{"formula": "AlPO₄", "sg": "Pnma, No. 62", "xc": "PBEsol", "conventional cell volume (Z = 4) [Å³]": 238.2, "volume per atom [Å³]": 9.926}
{"formula": "GaAl₃As₂Sb₂", "sg": "P4̄m2, No. 115", "xc": "r²SCAN", "volume of the unit cell (8 atoms) [Å³]": 207.0, "volume per atom [Å³]": 25.88}
{"formula": "Nb₉FeRu₂", "sg": "C2/m, No. 12", "xc": "PBEsol", "cell volume V [Å³]": 386.0, "number of formula units Z": 2}
{"formula": "wurtzite MgSe", "sg": "P63mc", "xc": "r2SCAN+rVV10", "unit cell volume (Z = 2) [Å³]": 103.9}
{"formula": "HfVTe₄", "sg": "P2/m, No. 10", "xc": "PBE+D3(BJ)", "unit cell volume (Z = 1) [Å³]": 156.9, "volume per atom [Å³]": 26.16}
{"formula": "TaCu5", "sg": "P6322", "xc": "PET-MAD-S 1.6 (machine-learned potential)", "unit cell volume [Å³]": 152.2, "number of atoms in the cell": 12}
{"formula": "SnCl₂", "sg": "P2₁/c, No. 14", "xc": "r²SCAN", "volume of the conventional unit cell (12 atoms) [Å³]": 387.6}
{"formula": "In2Ga2TeSeS2", "sg": "Cm", "xc": "r2SCAN+D3(BJ)", "unit cell volume (16 atoms) [Å³]": 438.1}
{"formula": "CsTe₂O₆", "sg": "R3̄m, No. 166", "xc": "r²SCAN", "cell volume V (hexagonal axes) [Å³]": 852.1, "number of atoms in the cell": 54}
{"formula": "SrPdGe3", "sg": "I4mm", "xc": "PBEsol", "unit-cell volume (Z = 2) [Å³]": 202.2, "volume per atom [Å³]": 20.22}
{"formula": "TaVNbN₃", "sg": "P3, No. 143", "xc": "PET-OMat-S (machine-learned potential)", "cell volume [Å³]": 131.7, "number of formula units Z": 2}
{"formula": "AgInSSe", "sg": "Cc, No. 9", "xc": "PET-OMat-S (machine-learned potential)", "unit-cell volume (16 atoms) [Å³]": 431.9}
{"formula": "Pt2NiCu4", "sg": "C2/m", "xc": "r²SCAN", "conventional cell volume (14 atoms) [Å³]": 178.1}
{"formula": "GaAs", "xc": "bond-order (force field)", "cell volume [Å³]": 181.7, "number of formula units Z": 4, "volume per atom [Å³]": 22.71}
{"formula": "SrCu₂S₂", "sg": "P3̄m1, No. 164", "xc": "HSE06", "cell volume V (Z = 1) [Å³]": 94.50}
{"formula": "LiTbS2", "sg": "R-3m", "xc": "r²SCAN", "unit cell volume (hexagonal axes, Z = 3) [Å³]": 247.2, "volume per atom [Å³]": 20.60}
{"formula": "Y₃PdLi₂", "sg": "P4/mmm, No. 123", "xc": "PBEsol", "volume of the unit cell [Å³]": 140.0, "number of formula units Z": 1}
{"formula": "LaAlSc₂O₆", "sg": "R32, No. 155", "xc": "PBEsol", "volume of the conventional unit cell (hexagonal axes, Z = 3) [Å³]": 365.3, "volume per atom [Å³]": 12.18}
{"formula": "Li₃P", "sg": "P6₃/mmc, No. 194", "xc": "r2SCAN+rVV10", "cell volume (Z = 4) [Å³]": 212.6, "volume per atom [Å³]": 13.29}
{"formula": "MgFeIr₆", "sg": "P4/mmm, No. 123", "xc": "r²SCAN", "cell volume [Å³]": 113.0, "number of atoms in the cell": 8, "volume per atom [Å³]": 14.12}
{"formula": "WCu₄Al", "sg": "Cmmm, No. 65", "xc": "MS-PBEl", "unit-cell volume [Å³]": 151.9, "number of atoms in the cell": 12}
{"formula": "B5N3As2", "sg": "Cm", "xc": "MACE-MPA-0 (machine-learned potential)", "remark": "doubtful: it relaxed to a cell whose proportions differ from the given one's by over 8%", "unit cell volume (Z = 2) [Å³]": 175.0}
{"formula": "chalcopyrite ZnSnAs2", "sg": "I-42d", "xc": "r2SCAN0", "volume of the conventional unit cell (16 atoms) [Å³]": 399.5, "volume per atom [Å³]": 24.97}
{"formula": "MgZn₅S₅Se", "sg": "P3m1, No. 156", "xc": "PBEsol", "volume of the unit cell [Å³]": 243.5, "number of atoms in the cell": 12, "volume per atom [Å³]": 20.29}
{"formula": "LiCoNbO₄", "sg": "P4₃22, No. 95", "xc": "PET-OMat-S (machine-learned potential)", "volume of the conventional unit cell [Å³]": 320.6, "number of atoms in the cell": 28, "volume per atom [Å³]": 11.45}
{"formula": "6H-BaRuO₃", "sg": "P6₃/mmc, No. 194", "xc": "r²SCAN", "unit cell volume (30 atoms) [Å³]": 403.5}
{"formula": "SnHgZn₃S₃Te₂", "sg": "Cm, No. 8", "xc": "r2SCANh", "unit cell volume (20 atoms) [Å³]": 516.3, "volume per atom [Å³]": 25.82}
{"formula": "MgIn₅", "sg": "P3̄m1, No. 164", "xc": "r²SCAN", "volume of the unit cell (12 atoms) [Å³]": 300.0, "volume per atom [Å³]": 25.00}
{"formula": "Ti2O3", "sg": "C2/c", "xc": "r2SCAN+U", "unit cell volume (20 atoms) [Å³]": 216.8, "volume per atom [Å³]": 10.84}
{"formula": "YRu₃B₂", "sg": "P6/mmm, No. 191", "xc": "PET-OMat-S (machine-learned potential)", "cell volume [Å³]": 79.38, "number of atoms in the cell": 6, "volume per atom [Å³]": 13.23}
{"formula": "MgNi4S8", "sg": "R-3m", "xc": "PBE", "unit-cell volume (hexagonal axes, Z = 3) [Å³]": 708.7}
{"formula": "Ba2ZnTeO6", "sg": "R-3m", "xc": "HSEsol", "unit cell volume (hexagonal axes, 60 atoms) [Å³]": 819.0}